Simulation summary

formula & space group & system & method & remark & result \\
\hline
silver lead fluoride (Ag3PbF7) & Cm & - & r2SCAN+SOC & - & E_g (r2SCAN+SOC) 0.30 eV \\
O13 P3 V3 & P21/m & - & r2SCAN+U & - & theoretical smallest valence-to-conduction band separation at the same k-point 0.52 eV \\
InAlSb (In content 62.5%)/In0.25Al0.4375Ga0.3125Sb heterojunction grown on In0.625Al0.375Sb(001) & - & - & HSE06+SOC & - & conduction band offset E_c(second layer) − E_c(first layer) -0.012 eV; valence band offset E_v(first layer) − E_v(second layer) -0.066 eV; theoretical band gap of the first layer 0.759 eV; theoretical band gap of the second layer 0.680 eV \\
cesium rubidium manganese chloride (CsRbMn2Cl6) & P63/mmc & - & r2SCAN+U+rVV10 & - & V/N 26.7 A^3/atom \\
magnesium vanadium oxide (MgV2O5) & Cmcm & at 600 K & r2SCAN+U & - & median mean free path of heat-carrying phonons 8.0 nm; median v_g (heat carriers) 3.5 km/s; median lifetime of heat-carrying phonons 2.3 ps \\
ordered Hg0.5Zn0.5Te & P-4m2 & - & r2SCAN+SOC & The undoped crystal's own electrons and holes change the coefficient by 10 μV/K or more up to 10¹⁸ per cm³ at 600 K and up to 10¹⁹ at 900 K, and the second set's often at heavier doping and lower temperature too. Those values, of which some even have their sign reversed, hang on the gap, and on giving electrons and holes the same relaxation time. r2SCAN usually makes a gap too narrow. HSE06 gives these bands a gap of 0.67 eV & S_undoped(300 K) -391 μV/K; S_undoped(600 K) -215 μV/K; S_undoped(900 K) -150 μV/K \\
barium thallium bromide (Ba3TlBr) & P21/m & - & r2SCAN+rVV10 & - & C11 24.2 GPa; C12 19.5 GPa; C13 8.1 GPa; C22 30.7 GPa; C23 13.0 GPa; C33 23.7 GPa \\
Ba2ThS6 & P42/nmc & - & r2SCAN+rVV10 & - & electric field gradient (EFG) V_zz at barium nuclei 5.54 ×10²¹ V/m²; EFG asymmetry (Ba) 0.77; size of the Ba NMR quadrupolar coupling C_Q 31.6 MHz; highest Ba NQR frequency 17.3 MHz; electric field gradient (EFG) V_zz at thorium nuclei 8.57 ×10²¹ V/m²; EFG asymmetry (Th) 0.00 \\
hafnium tantalum nitride (HfTa3N6) & P21/m & - & DFT (r2SCAN) & - & C11 507 GPa; C12 158 GPa; C13 215 GPa; C22 577 GPa; C23 174 GPa; C33 524 GPa \\
As1 Ga3 P2 & I-4m2 & -1% biaxial strain in the (001) plane & hybrid DFT (HSE06) & - & V/N 20.9 A^3/atom \\
Ni3 O14 P4 Pb1 & P21/c & - & r2SCAN+U & - & b-axis electron effective mass 25 m₀; electron effective mass m_e* along the a direction 40 m₀ \\
europium gold gallium germanide (Eu2Au4GaGe3) & P-4m2 & - & DFT-PBEsol & - & net magnetic moment μ 1.36 μB/atom \\
intermetallic VNi & P21/m & +1.6% uniaxial strain along [010] & hybrid DFT (HSE06) & - & lowest q = 0 optical phonon frequency ν_opt (minus sign if imaginary) 111.8 cm^-1 \\
intermetallic Ca3Ag6Sn5 & Immm & - & DFT (r2SCAN) & - & PDOS(E_F) of calcium 3d orbitals per eV per atom of Ca 0.37; PDOS(E_F) of silver 4d orbitals per eV per atom of Ag 0.069; PDOS(E_F) of tin 5s orbitals per eV per atom of Sn 0.042; PDOS(E_F) of tin 5p orbitals per eV per atom of Sn 0.61 \\
K1 Pu1 Se4 Si1 & P-1 & - & r2SCAN+rVV10 & - & unsigned on-site spin magnetic moment (Pu, w/ SOC) 4.67 μB; total m_s (with SOC) 4.85 μB per formula unit \\
Pd1 S1 Se1 & P3m1 & - & r2SCAN+rVV10 & - & Pd 4d electron count per atom (filled states) 8.6; palladium 4d band centre (filled states only, Fermi level at zero) -4.20 eV; Se 4p electron count per atom (filled states) 4.2; selenium 4p band centre (filled states only, Fermi level at zero) -3.74 eV; S 3p electron count per atom (filled states) 4.4; sulfur 3p band centre (filled states only, Fermi level at zero) -3.68 eV \\
intermetallic LaAu5 & P4/mmm & - & DFT (r2SCAN) & - & V/N 20.6 A^3/atom \\
intermetallic RuRhCo2Al4 & I4/mmm & - & PBEsol+DMFT & - & largest screened d-shell local moment in the paramagnetic phase 0.138 μB; largest instantaneous d-shell magnetic moment 1.344 μB; quasiparticle mass enhancement 1.292 \\
RhGa0.233Mg0.767 & Pm-3m & random solid solution & DFT (r2SCAN) & - & E_mix -66.9 meV/atom; ΔH_mix/[x(1 − x)] -0.748 eV per shared site; ρ_calc 7.96 g/cm^3; volume expansion relative to Vegard's rule -0.7 % \\
Ga2 S1 Se2 & Cc & - & DFT (r2SCAN) & - & ω_max 415 cm^-1; highest long-wavelength LO phonon frequency ω_LO 415 cm^-1; first moment of the normalized phonon density of states 180 cm^-1; Debye temperature Θ_D based on the mean phonon frequency ⟨ω⟩ 346 K; largest phonon DOS gap 104 cm^-1; phonon zero-point energy E_ZP 33.6 meV/atom \\
1L ZrSe2/RhTe2 interface & - & - & r2SCAN+rVV10 & - & rigid work of separation 0.316 J/m²; interface distance d 3.24 Å; WF of the contact 5.19 eV; shift of the vacuum level caused by the 2D overlayer 0.00625 eV \\
intermetallic Sc2Pt4GaSn & Amm2 & - & DFT (r2SCAN) & - & bare plasma frequency ω_pl 3.32 eV; root-mean-square Fermi velocity 4.70 ×10⁵ m/s; interconnect figure of merit ρλ 23.3 ×10⁻¹⁶ Ω m²; minimum unscreened plasma frequency 2.53 eV; maximum Drude plasma frequency 4.43 eV; best-axis ρλ 14.0 ×10⁻¹⁶ Ω m² \\
FeCo2Ir2ZnGa2 & P4/mmm & 2 + 2 superlattice & DFT (LDA) & - & V/N 12.0 A^3/atom \\
AlF3 & Im-3 & - & DFT (r2SCAN) & - & ω_max 807 cm^-1; highest long-wavelength LO phonon frequency ω_LO 807 cm^-1; first moment of the normalized phonon density of states 386 cm^-1; Debye temperature Θ_D based on the mean phonon frequency ⟨ω⟩ 741 K; largest phonon DOS gap 0 cm^-1; phonon zero-point energy E_ZP 71.8 meV/atom \\
CaZrTiN3 & P3m1 & - & r2SCAN+rVV10, from the optical spectrum & - & Drude plasma energy ħω_p 3.88 eV \\
B4 S7 Sr1 & Pmn21 & - & DFT (r2SCAN) & - & maximum Pockels coefficient r_max 1.88 pm/V; max. electro-optic FOM (n³r) 27.7 pm/V; maximum electro-optic figure of merit n³r/ε (ε along the field) 2.47 pm/V \\
rhodium copper boride (Rh3CuB2) & C2/m & - & DFT (r2SCAN) & - & unscreened Drude plasma energy 4.46 eV; lowest of the three principal unscreened plasma energies 3.13 eV; energy of the lowest-lying plasmon 15.95 eV; −ε′/ε″ (633 nm) 0.13; solar-weighted absorptance of an optically thick sample 40 %; T_vis of a 10 nm film 24 % \\
intermetallic UNpNiOs & F-43m & - & DFT (r2SCAN) & - & DOS at E_F 0.66 per eV per atom \\
BaYSe2F & P4/mmm & holes & HSE06+SOC & - & S (900 K, doping 1e+18 cm⁻³) 615 μV/K; S (900 K, doping 1e+19 cm⁻³) 419 μV/K; S (900 K, doping 1e+20 cm⁻³) 240 μV/K; S (900 K, doping 1e+21 cm⁻³) 128 μV/K \\
zircon dysprosium orthovanadate & - & at 600 K & DFT (r2SCAN) & - & frequency at which the normalised accumulated lattice thermal conductivity for 100 nm crystallites reaches 50% 73 cm^-1; frequency at which the normalised accumulated lattice thermal conductivity for 100 nm crystallites reaches 90% 318 cm^-1 \\
ordered Ga0.2Al0.8Sb & Imm2 & - & r2SCAN+rVV10 & - & ω_max 341 cm^-1; highest long-wavelength LO phonon frequency ω_LO 335 cm^-1; first moment of the normalized phonon density of states 189 cm^-1; Debye temperature Θ_D based on the mean phonon frequency ⟨ω⟩ 363 K; largest phonon DOS gap 76 cm^-1; phonon zero-point energy E_ZP 35.2 meV/atom \\
C1 P3 S4 Sc8 & R-3m & - & DFT (r2SCAN) & - & C11 210 GPa; C12 54.3 GPa; C13 62.8 GPa; C33 191 GPa; C44 85.5 GPa; C14 -14.9 GPa \\